DFT results

Calculations on Z-phase CrNbN with r2SCAN yield a magnetic moment of 0.00 μB/atom. Calculations on Pd9Pt2Au (P4/mmm) with r2SCAN yield a magnetic moment of 0.25 μB/atom. Calculations on InAl4P5 (Cmc21) with r2SCAN yield a magnetic moment of 0.00 μB/atom. With r2SCAN+U, we obtain for Zn2V3O8 (P63mc) a magnetic moment of 0.23 μB/atom. With r2SCAN+rVV10, we obtain for K2MgU2Te6 (C2/m) a magnetic moment of 0.36 μB/atom. With r2SCAN, we obtain for NaNbO3 (Pc) a magnetic moment of 0.00 μB/atom. Calculations on CeFe3B2 (Cmmm) with r2SCAN yield a magnetic moment of 0.45 μB/atom. Calculations on hexagonal Mn3Sn (P63/mmc) with r2SCAN yield a magnetic moment of 0.00 μB/atom.